MoYO3 [Pnma, orthorhombic] / DFT-HSE06 / mean altermagnetic splitting in HSE06 0.017 eV
Gd2CaO4 [Fd-3m, cubic] / DFT-HSE06 / mean altermagnetic splitting in HSE06 0.0426 eV